{"compound": "manganese rhodium oxide (MnRhO4)", "space_group": "Cmmm", "method": "r2SCAN+U", "permittivity at 633 nm (ε1)": 9.3, "permittivity at 633 nm (ε2)": 9.7}
{"compound": "CrSbF10", "space_group": "P21/c", "method": "r2SCAN+U+rVV10", "electron mass (along b) [m_e]": 42}
{"compound": "copper aluminum selenide (CuAl5Se8)", "space_group": "C2", "method": "r2SCAN", "remark": "signs depend on the cell's orientation", "electrons' part of the Pockels coefficient (r12) [pm/V]": -1.11, "electrons' part of the Pockels coefficient (r61) [pm/V]": -1.10, "electrons' part of the Pockels coefficient (r32) [pm/V]": 0.89, "electrons' part of the Pockels coefficient (r43) [pm/V]": 0.88, "electrons' part of the Pockels coefficient (r22) [pm/V]": -0.62, "electrons' part of the Pockels coefficient (r52) [pm/V]": -0.34}
{"compound": "K2Ni4Te3Se", "space_group": "Amm2", "method": "HSE06", "volume [Å³ per atom]": 23.1}
{"compound": "LiSr2RuO6", "space_group": "P21/c", "method": "r2SCAN", "states at the Fermi level per eV per atom of its element (Sr 4d)": 0.073, "states at the Fermi level per eV per atom of its element (Ru 4d)": 1.46, "states at the Fermi level per eV per atom of its element (O 2p)": 0.33}
{"compound": "magnesium metaniobate", "space_group": "C2/m", "method": "SevenNet-0 (machine-learned potential)", "lowest optical phonon at the zone centre (negative if imaginary) [cm⁻¹]": -68.20}
{"compound": "titanium niobium silicide (Ti2NbSi2)", "space_group": "P4/mbm", "method": "LDA", "volume [Å³ per atom]": 14.7}
{"compound": "MoSTe", "space_group": "C2/m", "system": "on the lattice of HfSTe", "method": "r2SCAN+rVV10", "lowest optical phonon at the zone centre (negative if imaginary) [cm⁻¹]": -197.1}
{"compound": "LaPdIrO6", "space_group": "P-31c", "method": "r2SCAN", "hole mass (in the ab plane) [m_e]": 8.7}
{"compound": "intermetallic Ca2Ir2Zn", "space_group": "Immm", "method": "r2SCAN", "states at Fermi level with spin-orbit coupling [per eV per atom]": 0.49, "cohesive energy with spin-orbit coupling [eV/atom]": 4.17}
{"compound": "zirconium gallium nitride (Zr10Ga6N)", "space_group": "P-31m", "system": "neutral V_Zr defect (site 3 of 3), 34-atom cell, chemical potentials of the pure elements", "method": "vdW-DF-C09", "remark": "doubtful: it includes the strain energy of another functional's geometry", "formation energy [eV]": 4.04}
{"compound": "calcium neptunate", "space_group": "C2/m", "method": "r2SCAN", "formation energy [eV per atom]": -3.23}
{"compound": "cubic Y2O3", "space_group": "Ia-3", "system": "Si on Y's site next to Zr on Y's site", "method": "HSE06", "net spin moment (charge +3) [μB]": 1, "net spin moment (charge +2) [μB]": 0, "net spin moment (charge 0) [μB]": 0, "net spin moment (charge -1) [μB]": 1, "net spin moment (charge -2) [μB]": 0}
{"compound": "cesium monouranate", "space_group": "I4/mmm", "method": "r2SCAN + SOC", "undoped conductivity over relaxation time (900 K) [×10¹⁸ per Ω m s]": 0.00082}
{"compound": "high-temperature clinoenstatite (magnesium metasilicate)", "space_group": "C2/c", "system": "electrons in the conduction band", "method": "HSE06 + SOC", "Seebeck coefficient at 600 K (doping 1e+18 per cm³) [μV/K]": -477, "Seebeck coefficient at 600 K (doping 1e+19 per cm³) [μV/K]": -282, "Seebeck coefficient at 600 K (doping 1e+20 per cm³) [μV/K]": -112}
{"compound": "intermetallic TaMo2Be2 (001)", "space_group": "P4/mbm", "method": "r2SCAN", "surface energy [J/m²]": 3.74}
{"compound": "terbium tin sulfide (Tb2SnS5)", "space_group": "Pbam", "system": "calculated at 300 K", "method": "r2SCAN", "cubic forces at classical thermal displacements percent of harmonic": 17, "four phonon percent of heat carrying phonons scattering": 5, "tunnelling percent of conductivity": 6}
{"compound": "CsBBr4", "space_group": "Cmcm", "method": "r2SCAN+rVV10", "energy above hull [meV/atom]": 58, "cohesive energy [eV/atom]": 3.23, "density [g/cm³]": 3.27}
{"compound": "ScZrV2O6", "space_group": "P1", "method": "r2SCAN+U", "mean Bader basin volume (Sc) [Å³]": 8.5, "mean Bader basin volume (Zr) [Å³]": 10.3, "mean Bader basin volume (V) [Å³]": 8.9, "mean Bader basin volume (O) [Å³]": 12.8}
{"compound": "actinium magnesium vanadium oxide (Ac2MgVO6)", "space_group": "R-3", "method": "r2SCAN+U", "effective density of valence states at 300 K [per cm³]": 2.1e+21, "distance to the next valence band of its spin [eV]": 1.40, "distance to the valence top of the other spin [eV]": 1.48}
{"compound": "tellurium dioxide (100) with a sodium chloride (100) overlayer", "method": "r2SCAN+rVV10 with HSE06 band edges", "valence offset (film less substrate) [eV]": -0.496, "conduction offset (film less substrate) [eV]": 2.06}
{"compound": "P63/mmc AuSn(10-10) on Fm-3m Ba2MgWO6(100)", "method": "r2SCAN+rVV10 with HSE06 band edges", "remark": "this method failed a lab check: a barrier's change between two metals on one substrate", "electron barrier [eV]": 0.88, "hole barrier [eV]": 3.40}
{"compound": "barium gadolinium chloride (BaGdCl5)", "space_group": "C2/c", "system": "calculated at 300 K", "method": "r2SCAN+rVV10", "median free path (heat carriers) [nm]": 5.5, "median speed (heat carriers) [km/s]": 1.9, "median lifetime (heat carriers) [ps]": 2.8}
{"compound": "barium indium ruthenium oxide (Ba2InRuO6)", "space_group": "Fm-3m", "system": "(100)-oriented surface, InRuO4-terminated, with O beneath, from the bulk band edges", "method": "HSE06", "surface electron affinity [eV]": 3.85}
{"compound": "ordered PbSe0.375Te0.625", "space_group": "P-4m2", "system": "neutral V_Te defect (site 4 of 4), 32-atom cell, chemical potentials of the pure elements", "method": "PBEsol", "formation energy [eV]": 1.89}
{"compound": "amorphous TiO2-HfO2-ZrO2 (37 mol% HfO2 and 24 mol% ZrO2, balance TiO2)", "method": "r2SCAN+rVV10", "remark": "a learned potential made the glass; this method failed its lab check; its conductivities tend to be low", "Allen-Feldman thermal conductivity (100 K) [W/(m K)]": 0.409, "Allen-Feldman thermal conductivity (150 K) [W/(m K)]": 0.592, "Allen-Feldman thermal conductivity (200 K) [W/(m K)]": 0.733, "Allen-Feldman thermal conductivity (250 K) [W/(m K)]": 0.837, "Allen-Feldman thermal conductivity (400 K) [W/(m K)]": 1.01, "Allen-Feldman thermal conductivity (500 K) [W/(m K)]": 1.06}
{"compound": "Ca6AuGa5", "space_group": "Cmmm", "method": "r2SCAN", "nearest neighbours (Ca–Ga) [Å]": 3.11, "nearest neighbours (Ca–Au) [Å]": 3.12}
{"compound": "VMo2S5Se", "space_group": "P3m1", "method": "PBEsol", "density of states within about 0.2 eV of the Fermi level [states/eV per atom]": 0.228, "spin polarisation near the Fermi level [%]": -40.87, "largest spin moment on one atom [μB]": 0.841}
{"compound": "bismuth manganese tin selenide (BiMnSn2Se5)", "space_group": "Cmc21", "method": "r2SCAN+rVV10", "magnetisation [T]": 0.20, "spin polarisation at Fermi level [%]": 81}
{"compound": "lutetium iron oxide (LuFe2O4)", "space_group": "P1", "method": "r2SCAN+U", "energy above hull [meV/atom]": 20, "density [g/cm³]": 6.74}
{"compound": "La2SeO5", "space_group": "Aem2", "method": "r2SCAN+D3(BJ)", "volume [Å³ per atom]": 16.5}
{"compound": "HgAlSbTe", "space_group": "Pmm2", "method": "HSE06 with spin-orbit coupling", "band gap with spin-orbit coupling in HSE06 [eV]": 0.23, "spin splitting at the valence edge in HSE06 [meV]": 67, "linear coefficient of the valence edge's spin splitting in HSE06 [eV Å]": 3.24, "share of Rashba's pattern in the valence edge's spins in HSE06 [%]": 74, "share of the valence edge's spins on one axis in HSE06 [%]": 94, "overall share of the valence edge's spins on one axis in HSE06 [%]": 90}